compound; space group; case; theory; remark; result; observed
Ga₄InAs₅; I4̄m2, no. 119; -; DFT (PBEsol); -; wavenumber of the lowest-lying optical phonon at the Brillouin zone centre (negative if imaginary) 47.77 cm^-1; -
CaLaCo₄Si₂; P6̄m2, no. 187; -; DFT (r2SCAN); -; "largest spin magnetic moment in an atom-centered sphere 1.66 μ_B; total energy of the lowest non-AM ordering minus that of the lowest AM ordering -5.8 meV per magnetic atom"; -
LaMgPd₂Si₂; P3̄m1, no. 164; -; DFT (r2SCAN); -; "per-atom electron population of the occupied Si(3p) states 3.1; barycentre of the filled part of the Si 3p band referenced to the Fermi energy -2.92 eV"; -
ZB InP; -; Se incorporated on the P sublattice next to an In vacancy; hybrid DFT (HSE06); "Se_P–v_In can rearrange into a lower defect; v_In can rearrange into a lower defect"; "pair binding energy (Se(P)⁺ + V(In)⁻ ⇌ (Se(P)-V(In))⁰, energy released on pairing) 0.96 eV; pair binding energy (Se(P)⁺ + V(In)²⁻ ⇌ (Se(P)-V(In))⁻, energy released on pairing) 1.17 eV; pair binding energy (Se(P)⁺ + V(In)³⁻ ⇌ (Se(P)-V(In))²⁻, energy released on pairing) 1.43 eV"; -
CaWO₄; I4₁/a, no. 88; neutral Ca vacancy, Ca-rich; DFT (r2SCAN); -; total moment difference (final − initial) 0.0 μ_B; -
SrCu4Si; Cmmm; -; DFT (r2SCAN); -; "Sr 4d PDOS at E_F (states/eV/Sr atom) 0.68; Cu 3d PDOS at E_F (states/eV/Cu atom) 0.12; Si 3p PDOS at E_F (states/eV/Si atom) 0.51"; -
BaO₂; C2/c, no. 15; -; DFT (r2SCAN); -; "root-mean-square displacement of barium atoms along a at 298 K 0.090 Å; square root of the b-axis mean-square displacement of Ba at 298 K 0.086 Å; root-mean-square displacement of barium along the c axis at 298 K 0.090 Å; root-mean-square displacement of oxygen atoms along a at 298 K 0.114 Å; square root of the b-axis mean-square displacement of O at 298 K 0.121 Å; root-mean-square displacement of oxygen along the c axis at 298 K 0.125 Å"; -
Ge₃SiO₈; Cmmm, no. 65; temperature: 300; Boltzmann equation in PET-MAD, on a structure that the potential relaxed and DFT didn't; -; "average phonon thermal conductivity at 300 K from Boltzmann transport with an ML potential 39.02 W/(m·K); lattice thermal conductivity along the most conductive direction at 300 K from the Boltzmann transport equation with a machine-learned potential 48.80 W/(m·K); lowest directional lattice thermal conductivity at 300 K from the Boltzmann transport equation with a machine-learning interatomic potential 33.04 W/(m·K); anisotropy factor κ_lat(max)/κ_lat(min) at T = 300 K from the BTE with MLIP force constants 1.48; orientation-averaged phonon thermal conductivity at 300 K excluding phonon-isotope scattering (BTE with MLIP force constants) 40.97 W/(m·K); mean frequency-normalised phonon linewidth at 300 K from MLIP-based Boltzmann transport 0.78 %"; -
Sm₃Tl₅; Cmcm, no. 63; -; DFT (r2SCAN); -; "imaginary part of the dielectric constant due to interband transitions at 0.5 eV 66; imaginary part of the dielectric constant due to interband transitions at 0.75 eV 47; imaginary part of the dielectric constant due to interband transitions at 1 eV 42; imaginary part of the dielectric constant due to interband transitions at 1.25 eV 32; imaginary part of the dielectric constant due to interband transitions at 1.5 eV 28; imaginary part of the dielectric constant due to interband transitions at 2 eV 21"; -
Th6NiC4; Cmcm; -; DFT (r2SCAN); -; "shear modulus G 50 GPa; elastic modulus 129 GPa"; -
CsHoCdTe₃; Cmcm, no. 63; Cs vacancy, in the growth that favours it most; r²SCAN+rVV10 with HSE06 band edges; -; formation energy (E_F = E_g/2) 0.14 eV; -
La₆FeTe₂; P6̄2m, no. 189; -; DFT (r2SCAN); -; Θ_CW 292 K; -
Mg₂GaPN₄; Pmn2₁, no. 31; Ga-on-Mg antisite defect, in the growth that favours it most; r²SCAN with HSE06 band edges; further charges may be stable; "formation energy at the VBM for charge state +1 -1.90 eV; formation energy at the VBM for charge state -1 5.65 eV"; -
rock-salt MgS; Fm3̄m, no. 225; -; r²SCAN shifted to the HSE06 gap; -; "n(0) 2.25; high-frequency dielectric constant 5.05; n at 589 nm 2.32; Abbe number 24; absorption threshold for vertical transitions at α = 1 μm⁻¹ 4.85 eV; calculated excess of the optical onset over the energy gap 1.05 eV"; refractive index = 2.271 (B1, at 589 nm), electronic permittivity = 5.11 (rock-salt)
NiPtF6; P-31c; -; r²SCAN+U; -; "ab-plane effective electron mass 5.5 m_0; c-axis electron effective mass 2.1 m_0"; -
ScNi6Ga6; Immm; -; DFT (r2SCAN); -; "bare plasma frequency ω_pl 3.63 eV; root mean square (RMS) electron velocity on the Fermi surface 3.45 ×10⁵ m/s; resistivity–mean free path product (ρλ) 15.1 ×10⁻¹⁶ Ω m²; lowest free-carrier plasma energy 2.58 eV; largest intraband plasma frequency 4.98 eV; best-axis ρλ 9.27 ×10⁻¹⁶ Ω m²"; -